- CsTiCl3 (cesium titanium chloride) [P63/mmc]: DFT-PBE (remark: doubtful: the k-mesh, or the interpolation on it, may be too coarse; other calculations of this phase find no net moment) magnetic moment 1.17 μB per formula unit
- Sc-Rh-Ga compound Sc5Rh2Ga4 [Pbam]: DFT-r2SCAN magnetic moment 0.00 μB per formula unit